When Ti2InN (P63/mmc) is calculated with LDA, the unit-cell volume (Z = 2) is 109.1 Å³.

We ran MACE-MPA-0 (machine-learned potential) on MgGa₃ (Pm3̄m) and found that its volume of the conventional unit cell (4 atoms) is 74.77 Å³.

When rock-salt magnesium sulphide (Fm3̄m) is calculated with RPBE+D3, the volume of the unit cell is 139.8 Å³ and the number of formula units Z is 4.

We ran GGA-PBEsol on Cd₅Se₄Te (C2/m) and found that its unit-cell volume is 467.0 Å³ and its number of atoms in the cell is 20.

We ran OFR2 on Ti₂InSb₃ (P4̄m2) and found that its cell volume (6 atoms) is 128.8 Å³ and its volume per atom is 21.46 Å³.

We ran r²SCAN on Zr₂TiN (P6₃/mmc) and found that its cell volume V is 134.6 Å³ and its number of formula units Z is 2.

We ran LDA on CaAgSeI (R3̄m) and found that its unit cell volume (hexagonal axes, 24 atoms) is 646.1 Å³ and its volume per atom is 26.92 Å³.

We ran r²SCAN on YNiP (P6₃/mmc) and found that its cell volume V (Z = 4) is 202.2 Å³.